Calculated properties

crystal & symmetry & case & functional & remark & result \\
\hline
monoclinic Ca$_{2}$(BO$_{3}$)Cl & P2$_{1}$/c & electron carriers & r2SCAN+SOC & - & highest power factor over relaxation time (with a coefficient of at least 100 microvolt per K, 300 K) 2.9 ×10¹⁰ W/(m K² s); highest power factor over relaxation time (with a coefficient of at least 100 microvolt per K, 600 K) 7.8 ×10¹⁰ W/(m K² s) \\
SrBi2F8 & C2/m & electrons & r2SCAN+SOC & - & highest power factor over relaxation time (300 K) 12 ×10¹⁰ W/(m K² s); highest power factor over relaxation time (600 K) 18 ×10¹⁰ W/(m K² s); highest power factor over relaxation time (900 K) 20 ×10¹⁰ W/(m K² s) \\
hexagonal InGaO$_{3}$ & - & electron carriers & HSE06+SOC & - & highest power factor over relaxation time (300 K) 2.0 ×10¹⁰ W/(m K² s); highest power factor over relaxation time (600 K) 5.6 ×10¹⁰ W/(m K² s); highest power factor over relaxation time (900 K) 10 ×10¹⁰ W/(m K² s) \\
triclinic C$_{8}$H$_{5}$N$_{4}$NaO$_{4}$ & P$\bar{1}$ & electron carriers & r2SCAN+SOC & The electrons are so heavy that they may hop rather than move in bands, which the calculation assumes & highest power factor over relaxation time (300 K) 4.3 ×10¹⁰ W/(m K² s); highest power factor over relaxation time (600 K) 5.2 ×10¹⁰ W/(m K² s); highest power factor over relaxation time (900 K) 4.7 ×10¹⁰ W/(m K² s) \\
monoclinic Ca$_{3}$Al$_{2}$As$_{4}$ & C2/c & holes in the valence band & r2SCAN+SOC & - & highest power factor over relaxation time (300 K) 2.8 ×10¹⁰ W/(m K² s); highest power factor over relaxation time (600 K) 7.6 ×10¹⁰ W/(m K² s); highest power factor over relaxation time (900 K) 13 ×10¹⁰ W/(m K² s) \\
tetragonal InAlSb$_{2}$ & P$\bar{4}$m2 & holes in the valence band & HSE06+SOC & - & highest power factor over relaxation time (with a coefficient of at least 100 microvolt per K, 300 K) 4.7 ×10¹⁰ W/(m K² s); highest power factor over relaxation time (with a coefficient of at least 100 microvolt per K, 900 K) 30 ×10¹⁰ W/(m K² s) \\
trigonal BaMgO$_{2}$ & P3$_{1}$21 & holes in the valence band & HSE06+SOC & The holes are so heavy that they may hop rather than move in bands, which the calculation assumes & highest power factor over relaxation time (300 K) 9.7 ×10¹⁰ W/(m K² s); highest power factor over relaxation time (600 K) 11 ×10¹⁰ W/(m K² s); highest power factor over relaxation time (900 K) 12 ×10¹⁰ W/(m K² s) \\
Pb8Zn(BO3)6 & R-3 & electrons & r2SCAN+SOC & - & highest power factor over relaxation time (300 K) 12 ×10¹⁰ W/(m K² s); highest power factor over relaxation time (600 K) 14 ×10¹⁰ W/(m K² s); highest power factor over relaxation time (900 K) 14 ×10¹⁰ W/(m K² s) \\
hexagonal thallium(I) arsenate (Tl$_{3}$AsO$_{4}$) & P6$_{3}$ & holes in the valence band & r2SCAN+SOC & - & highest power factor over relaxation time (300 K) 12 ×10¹⁰ W/(m K² s); highest power factor over relaxation time (600 K) 22 ×10¹⁰ W/(m K² s); highest power factor over relaxation time (900 K) 30 ×10¹⁰ W/(m K² s) \\
tetragonal La$_{2}$Zr$_{2}$O$_{5}$S$_{2}$ & I4/mmm & holes in the valence band & r2SCAN+SOC & - & highest power factor over relaxation time (300 K) 6.1 ×10¹⁰ W/(m K² s); highest power factor over relaxation time (600 K) 22 ×10¹⁰ W/(m K² s); highest power factor over relaxation time (900 K) 43 ×10¹⁰ W/(m K² s) \\
orthorhombic palladium diselenide & Pbca & electron carriers & HSE06+SOC & - & highest power factor over relaxation time (300 K) 10 ×10¹⁰ W/(m K² s); highest power factor over relaxation time (600 K) 28 ×10¹⁰ W/(m K² s); highest power factor over relaxation time (900 K) 49 ×10¹⁰ W/(m K² s) \\
monoclinic Ca$_{2}$ZrTiO$_{6}$ & P2$_{1}$/c & electron carriers & HSE06+SOC & - & highest power factor over relaxation time (300 K) 26 ×10¹⁰ W/(m K² s); highest power factor over relaxation time (600 K) 60 ×10¹⁰ W/(m K² s); highest power factor over relaxation time (900 K) 85 ×10¹⁰ W/(m K² s) \\
monoclinic ZnBeS$_{2}$ & Cm & holes in the valence band & HSE06+SOC & - & highest power factor over relaxation time (300 K) 12 ×10¹⁰ W/(m K² s); highest power factor over relaxation time (600 K) 36 ×10¹⁰ W/(m K² s); highest power factor over relaxation time (900 K) 62 ×10¹⁰ W/(m K² s) \\
orthorhombic CaSn$_{2}$O$_{4}$ & Imma & holes in the valence band & r2SCAN+SOC & - & highest power factor over relaxation time (300 K) 9.1 ×10¹⁰ W/(m K² s); highest power factor over relaxation time (600 K) 25 ×10¹⁰ W/(m K² s); highest power factor over relaxation time (900 K) 40 ×10¹⁰ W/(m K² s) \\
rhombohedral AlSnSe & R$\bar{3}$m & electron carriers & HSE06+SOC & - & highest power factor over relaxation time (300 K) 19 ×10¹⁰ W/(m K² s); highest power factor over relaxation time (600 K) 33 ×10¹⁰ W/(m K² s); highest power factor over relaxation time (900 K) 46 ×10¹⁰ W/(m K² s) \\
AgPS3 & C2/m & holes & r2SCAN+SOC & - & highest power factor over relaxation time (300 K) 17 ×10¹⁰ W/(m K² s); highest power factor over relaxation time (600 K) 32 ×10¹⁰ W/(m K² s); highest power factor over relaxation time (900 K) 41 ×10¹⁰ W/(m K² s) \\
tetragonal CuAl$_{2}$AsSe$_{2}$ & I$\bar{4}$m2 & electron carriers & HSE06+SOC & - & highest power factor over relaxation time (300 K) 3.9 ×10¹⁰ W/(m K² s); highest power factor over relaxation time (600 K) 15 ×10¹⁰ W/(m K² s); highest power factor over relaxation time (900 K) 35 ×10¹⁰ W/(m K² s) \\
orthorhombic CaZn$_{3}$O$_{4}$ & Amm2 & electron carriers & HSE06+SOC & - & highest power factor over relaxation time (300 K) 2.2 ×10¹⁰ W/(m K² s); highest power factor over relaxation time (600 K) 6.1 ×10¹⁰ W/(m K² s); highest power factor over relaxation time (900 K) 11 ×10¹⁰ W/(m K² s) \\
orthorhombic lithium metasilicate (Li$_{2}$SiO$_{3}$) & Cmc2$_{1}$ & holes in the valence band & r2SCAN+SOC & - & highest power factor over relaxation time (300 K) 16 ×10¹⁰ W/(m K² s); highest power factor over relaxation time (600 K) 33 ×10¹⁰ W/(m K² s); highest power factor over relaxation time (900 K) 37 ×10¹⁰ W/(m K² s) \\
tetragonal BaSr$_{3}$Sb$_{2}$O & I4mm & electron carriers & HSE06+SOC & - & highest power factor over relaxation time (300 K) 2.6 ×10¹⁰ W/(m K² s); highest power factor over relaxation time (600 K) 6.9 ×10¹⁰ W/(m K² s); highest power factor over relaxation time (900 K) 12 ×10¹⁰ W/(m K² s) \\
PtS & P42/m & holes & r2SCAN+SOC & The undoped crystal's own electrons and holes change the coefficient by 10 μV/K or more up to 10¹⁹ per cm³ at 600 K and up to 10²⁰ at 900 K, and the second set's often at heavier doping and lower temperature too. Those values, of which some even have their sign reversed, hang on the gap, and on giving electrons and holes the same relaxation time. r2SCAN usually makes a gap too narrow. HSE06 gives these bands a gap of 1.19 eV & highest power factor over relaxation time (300 K) 32 ×10¹⁰ W/(m K² s); highest power factor over relaxation time (600 K) 61 ×10¹⁰ W/(m K² s); highest power factor over relaxation time (900 K) 73 ×10¹⁰ W/(m K² s) \\
LaAl3O6 & C2/c & electrons & HSE06+SOC & - & highest power factor over relaxation time (300 K) 5.5 ×10¹⁰ W/(m K² s); highest power factor over relaxation time (600 K) 16 ×10¹⁰ W/(m K² s); highest power factor over relaxation time (900 K) 30 ×10¹⁰ W/(m K² s) \\
tetragonal DyAgTe$_{2}$ & P$\bar{4}$2$_{1}$m & electron carriers & DFT-HSE06 & - & highest power factor over relaxation time (with a coefficient of at least 100 microvolt per K, 300 K) 8.5 ×10¹⁰ W/(m K² s); highest power factor over relaxation time (with a coefficient of at least 100 microvolt per K, 600 K) 34 ×10¹⁰ W/(m K² s) \\
monoclinic Si(PO$_{4}$)(OH) & C2/c & electron carriers & r2SCAN+SOC & - & highest power factor over relaxation time (300 K) 2.9 ×10¹⁰ W/(m K² s); highest power factor over relaxation time (600 K) 8.0 ×10¹⁰ W/(m K² s); highest power factor over relaxation time (900 K) 14 ×10¹⁰ W/(m K² s) \\
orthorhombic lithium titanyl phosphate & - & electron carriers & HSE06+SOC & The electrons are so heavy that they may hop rather than move in bands, which the calculation assumes & highest power factor over relaxation time (300 K) 8.3 ×10¹⁰ W/(m K² s); highest power factor over relaxation time (600 K) 11 ×10¹⁰ W/(m K² s); highest power factor over relaxation time (900 K) 13 ×10¹⁰ W/(m K² s) \\
rhombohedral BBO (BaB$_{2}$O$_{4}$) & R3c & holes in the valence band & HSE06+SOC & The holes are so heavy that they may hop rather than move in bands, which the calculation assumes & highest power factor over relaxation time (300 K) 5.2 ×10¹⁰ W/(m K² s); highest power factor over relaxation time (600 K) 4.3 ×10¹⁰ W/(m K² s); highest power factor over relaxation time (900 K) 3.8 ×10¹⁰ W/(m K² s) \\
orthorhombic strontium yttrium oxide (SrY$_{2}$O$_{4}$) & Pnma & electron carriers & r2SCAN+SOC & - & highest power factor over relaxation time (300 K) 4.1 ×10¹⁰ W/(m K² s); highest power factor over relaxation time (600 K) 12 ×10¹⁰ W/(m K² s); highest power factor over relaxation time (900 K) 19 ×10¹⁰ W/(m K² s) \\
rhombohedral YBiO$_{3}$ & R3c & electron carriers & r2SCAN+SOC & - & highest power factor over relaxation time (300 K) 11 ×10¹⁰ W/(m K² s); highest power factor over relaxation time (600 K) 24 ×10¹⁰ W/(m K² s); highest power factor over relaxation time (900 K) 32 ×10¹⁰ W/(m K² s) \\
monoclinic Ba$_{6}$OSe$_{3}$S$_{2}$ & C2/m & electron carriers & r2SCAN+SOC & - & highest power factor over relaxation time (600 K) 28 ×10¹⁰ W/(m K² s); highest power factor over relaxation time (900 K) 49 ×10¹⁰ W/(m K² s) \\
tetragonal InGaSb$_{2}$ & I$\bar{4}$2d & electron carriers & HSE06+SOC & - & highest power factor over relaxation time (300 K) 8.3 ×10¹⁰ W/(m K² s); highest power factor over relaxation time (600 K) 27 ×10¹⁰ W/(m K² s); highest power factor over relaxation time (900 K) 52 ×10¹⁰ W/(m K² s) \\
akimotoite (magnesium metasilicate) & R$\bar{3}$ & electron carriers & r2SCAN+SOC & - & highest power factor over relaxation time (300 K) 2.7 ×10¹⁰ W/(m K² s); highest power factor over relaxation time (600 K) 7.4 ×10¹⁰ W/(m K² s); highest power factor over relaxation time (900 K) 13 ×10¹⁰ W/(m K² s) \\
RbLiS & P4/nmm & holes & r2SCAN+SOC & - & highest power factor over relaxation time (300 K) 15 ×10¹⁰ W/(m K² s); highest power factor over relaxation time (600 K) 36 ×10¹⁰ W/(m K² s); highest power factor over relaxation time (900 K) 50 ×10¹⁰ W/(m K² s) \\